{"compound": "LaScZn17", "space_group": "R3m", "method": "r2SCAN meta-GGA", "volume of the conventional unit cell (hexagonal axes, Z = 3) [Å³]": 889.2}
{"compound": "SiGe", "space_group": "No. 8", "method": "PET-MAD-S 1.6 (machine-learned potential)", "conventional cell volume [Å³]": 513.7, "number of formula units Z": 12, "volume per atom [Å³]": 21.40}
{"compound": "K2PtBi", "space_group": "No. 63", "method": "r2SCAN meta-GGA", "volume of the conventional unit cell [Å³]": 517.0, "number of atoms in the cell": 16}
{"compound": "ordered scheelite-type bismuth iron molybdate", "method": "r²SCAN+U", "conventional cell volume [Å³]": 995.8, "number of atoms in the cell": 72}
{"compound": "NiSn", "space_group": "No. 221", "method": "DFT-LDA", "volume of the conventional unit cell [Å³]": 30.23, "number of atoms in the cell": 2, "volume per atom [Å³]": 15.11}
{"compound": "TaNb3Co8", "space_group": "Imm2", "method": "DFT (PBEsol)", "unit cell volume [Å³]": 587.4, "number of formula units Z": 4}
{"compound": "ordered InP0.4As0.6", "space_group": "No. 5", "method": "r2SCAN meta-GGA", "volume of the conventional unit cell (20 atoms) [Å³]": 547.1}
{"compound": "Pb2ZrTiO6", "space_group": "Pmm2", "method": "DFT (PBE)", "volume of the conventional unit cell [Å³]": 143.9, "number of atoms in the cell": 10, "volume per atom [Å³]": 14.39}